| Formula | Symmetry | Method | Result |
|---|---|---|---|
| Mn2NbGa | P4/mmm | r2SCAN | states at the Fermi level per eV per atom of its element (Mn 3d) 0.73; states at the Fermi level per eV per atom of its element (Nb 4d) 0.34; states at the Fermi level per eV per atom of its element (Ga 4s) 0.036; states at the Fermi level per eV per atom of its element (Ga 4p) 0.32 |
| Hf3Zr3IrBi2 | P-62m | r2SCAN | states at the Fermi level per eV per atom of its element (Hf 5d) 0.65; states at the Fermi level per eV per atom of its element (Zr 4d) 0.82; states at the Fermi level per eV per atom of its element (Ir 5d) 0.34; states at the Fermi level per eV per atom of its element (Bi 6s) 0.006; states at the Fermi level per eV per atom of its element (Bi 6p) 0.044 |
| HfPdAuZn | F-43m | r2SCAN | states at the Fermi level per eV per atom of its element (Hf 5d) 1.05; states at the Fermi level per eV per atom of its element (Pd 4d) 0.25; states at the Fermi level per eV per atom of its element (Au 5d) 0.12; states at the Fermi level per eV per atom of its element (Zn 3d) 0.007 |
| ScZrZn6 | P-6m2 | r2SCAN | states at the Fermi level per eV per atom of its element (Sc 3d) 0.84; states at the Fermi level per eV per atom of its element (Zr 4d) 0.92; states at the Fermi level per eV per atom of its element (Zn 3d) 0.011 |